DFT results

compound; symmetry; functional; result
orthorhombic YFe4B2; Cmmm; r²SCAN; "first-neighbor distance r(Fe–B) 2.14 Å; first-neighbor distance r(Y–B) 2.71 Å"
monoclinic Y2Ru2Si2B; C2/m; r²SCAN; "first-neighbor distance r(Ru–B) 1.94 Å; first-neighbor distance r(Ru–Si) 2.37 Å; first-neighbor distance r(Y–B) 2.69 Å"
tetragonal Sr2Cu3ZnSb4; P-4m2; r²SCAN; "first-neighbor distance r(Cu–Sb) 2.57 Å; first-neighbor distance r(Zn–Sb) 2.73 Å; first-neighbor distance r(Sr–Sb) 3.48 Å"
YFeGa3; Pm-3m; r²SCAN; "NN Ga–Ga separation 2.63 Å; first-neighbor distance r(Fe–Ga) 2.64 Å; first-neighbor distance r(Y–Ga) 2.95 Å"
monoclinic Li4MnIrO6; C2; r²SCAN+U; "first-neighbor distance r(Mn–O) 1.91 Å; first-neighbor distance r(Ir–O) 1.97 Å; first-neighbor distance r(Li–O) 2.04 Å"
orthorhombic Sc11Zn4In9; Cmmm; r²SCAN; "first-neighbor distance r(Sc–Zn) 2.79 Å; first-neighbor distance r(Zn–In) 2.90 Å; first-neighbor distance r(Sc–In) 3.03 Å"
monoclinic C13H16O4S; P21; r²SCAN+rVV10; "first-neighbor distance r(C–H) 1.08 Å; NN C–C separation 1.34 Å; first-neighbor distance r(C–O) 1.40 Å; first-neighbor distance r(O–S) 1.45 Å"
hexagonal ScAu2Zn3; P6/mmm; r²SCAN; "NN Zn–Zn separation 2.56 Å; first-neighbor distance r(Au–Zn) 2.67 Å; first-neighbor distance r(Sc–Au) 2.96 Å"
Ba3Sr; Immm; r²SCAN; first-neighbor distance r(Ba–Sr) 4.35 Å
rhombohedral Sc2O3; R-3c; r²SCAN; first-neighbor distance r(Sc–O) 2.06 Å
rhombohedral GaSn2Bi; R3m; r²SCAN+rVV10; "first-neighbor distance r(Ga–Sn) 2.83 Å; first-neighbor distance r(Sn–Bi) 3.16 Å"
monoclinic La6RhP2S3; C2/m; r²SCAN+rVV10; "first-neighbor distance r(La–Rh) 2.89 Å; first-neighbor distance r(La–P) 2.94 Å; first-neighbor distance r(La–S) 2.99 Å"
orthorhombic Fe4Pd3Pt; Pmma; r²SCAN; "first-neighbor distance r(Fe–Pd) 2.63 Å; first-neighbor distance r(Fe–Pt) 2.66 Å"
monoclinic NaMn(CO3)(PO4); P21; r²SCAN+U; "first-neighbor distance r(C–O) 1.21 Å; first-neighbor distance r(P–O) 1.52 Å; first-neighbor distance r(Mn–O) 1.86 Å; first-neighbor distance r(Na–O) 2.26 Å"
orthorhombic Ba2Au3Zn5; Ibam; r²SCAN; "first-neighbor distance r(Au–Zn) 2.63 Å; NN Zn–Zn separation 2.65 Å; first-neighbor distance r(Ba–Au) 3.38 Å"
tetragonal Y5AuGa4; P4/mmm; r²SCAN; "first-neighbor distance r(Y–Ga) 3.08 Å; first-neighbor distance r(Y–Au) 3.10 Å"
Co8NiSi4B2; I-42m; r²SCAN; "NN B–B separation 2.09 Å; first-neighbor distance r(Co–B) 2.12 Å; first-neighbor distance r(Ni–Si) 2.26 Å"
CaZrCo4P4; P4/mmm; r²SCAN; "first-neighbor distance r(Co–P) 2.19 Å; first-neighbor distance r(Zr–P) 2.91 Å; first-neighbor distance r(Ca–P) 2.94 Å"
triclinic C11H14N4O2; P1; r²SCAN+rVV10; "first-neighbor distance r(H–N) 1.02 Å; first-neighbor distance r(C–H) 1.07 Å; first-neighbor distance r(C–N) 1.34 Å; first-neighbor distance r(C–O) 1.42 Å"
C14H8Cl2O2; P2/c; r²SCAN+rVV10; "first-neighbor distance r(C–H) 1.08 Å; first-neighbor distance r(C–O) 1.22 Å; NN C–C separation 1.38 Å; first-neighbor distance r(C–Cl) 1.73 Å"
hexagonal Y3Pt2Sn3; P-62m; r²SCAN; "first-neighbor distance r(Pt–Sn) 2.91 Å; first-neighbor distance r(Y–Pt) 2.98 Å"
C2H8Cl3CuN; C2/c; r²SCAN+rVV10; "first-neighbor distance r(N–H) 1.03 Å; first-neighbor distance r(H–C) 1.09 Å; first-neighbor distance r(Cu–Cl) 2.26 Å"
TaMoCo4; P-3m1; r²SCAN; "NN Co–Co separation 2.33 Å; first-neighbor distance r(Mo–Co) 2.68 Å; first-neighbor distance r(Ta–Co) 2.76 Å"
cubic MgAu2In; Fm-3m; r²SCAN; "first-neighbor distance r(Au–In) 2.89 Å; first-neighbor distance r(Mg–Au) 2.89 Å"
hexagonal BaCaAsH; P63mc; r²SCAN+rVV10; "first-neighbor distance r(Ca–H) 2.28 Å; first-neighbor distance r(Ba–H) 2.85 Å; first-neighbor distance r(Ca–As) 2.87 Å"
Zr5Pt; Cmmm; r²SCAN; "first-neighbor distance r(Zr–Pt) 2.86 Å; NN Zr–Zr separation 3.02 Å"
tetragonal Y2Pt9Sb; P4/mmm; r²SCAN; "NN Pt–Pt separation 2.84 Å; first-neighbor distance r(Pt–Sb) 2.84 Å; first-neighbor distance r(Y–Pt) 2.88 Å"
orthorhombic Ni2RuPt3; Cmmm; r²SCAN; "first-neighbor distance r(Ni–Pt) 2.63 Å; NN Ru–Ru separation 2.63 Å"
hexagonal La8RhIn3; P63mc; r²SCAN; "first-neighbor distance r(La–Rh) 2.90 Å; first-neighbor distance r(La–In) 3.27 Å; NN La–La separation 3.38 Å"
rhombohedral Y8P3Se4S; R-3m; r²SCAN; "first-neighbor distance r(Y–P) 2.76 Å; first-neighbor distance r(Y–S) 2.79 Å; first-neighbor distance r(Y–Se) 2.92 Å"
tetragonal Cs4Sc6CCl13; I41/amd; r²SCAN+rVV10; "first-neighbor distance r(Sc–C) 2.24 Å; first-neighbor distance r(Sc–Cl) 2.57 Å; first-neighbor distance r(Cs–Cl) 3.38 Å"
Ti4Pd15Au; P4/mmm; r²SCAN; "first-neighbor distance r(Ti–Pd) 2.64 Å; first-neighbor distance r(Pd–Au) 2.76 Å"